DFT results

compound, symmetry, method, result
PmCeCs2S4, P2/m, r²SCAN+rVV10, unit cell volume 247.4 Å³; number of atoms in the cell 8
W6Ta5Hf2, R-3m, r²SCAN, "unit cell volume (hexagonal axes, 39 atoms) 705.9 Å³"
GaAl2NP2, P3m1, PBEsol, volume of the conventional unit cell 101.2 Å³; number of atoms in the cell 6
Fe2Pt2Ni3, I4/mmm, PET-OMat-S (machine-learned potential), unit cell volume (Z = 2) 176.7 Å³